At the r²SCAN+rVV10 level, CaCdSe2 [P-4m2] shows an ε_STH − ε_VBM of 0.54 eV and a self-trapping energy for holes of 0.12 eV.